Computed values

Q: What does r²SCAN give for tetragonal PtPd2Co2 [I4/mmm]?
A: The cell volume V (10 atoms) is 135.8 Å³ and the volume per atom is 13.58 Å³.

Q: What does r²SCAN give for tetragonal In3PAs2 [I4/mmm]?
A: The unit-cell volume is 267.3 Å³ and the number of atoms in the cell is 12.

Q: What does PBE+D3 give for hexagonal K3Sb [P63/mmc]?
A: The volume of the unit cell is 348.3 Å³ and the number of formula units Z is 2.

Task: estimate the optB88-vdW result for tetragonal HfAgCuMgTe4 [I-4].
Answer: volume of the unit cell 524.0 Å³ and number of atoms in the cell 16

Q: What does r²SCAN give for tetragonal AlFe2Ge [P4/mmm]?
A: The unit cell volume is 45.48 Å³, the number of formula units Z is 1 and the volume per atom is 11.37 Å³.

Q: What does r2SCAN+U give for orthorhombic Zr2FeCaCs2F14 [Amm2]?
A: The volume of the unit cell is 647.6 Å³ and the number of atoms in the cell is 40.

Task: estimate the N12 result for pyrite-type SnO2.
Answer: unit cell volume (12 atoms) 131.8 Å³

Task: estimate the GGA-PBEsol result for In2STeSe [Cc].
Answer: cell volume (20 atoms) 597.6 Å³